Calculated properties

PBEsol run on Co4NbTa4W2Zr [Amm2] finished: density of states within about 0.4 eV of the Fermi energy = 0.939 states/eV per atom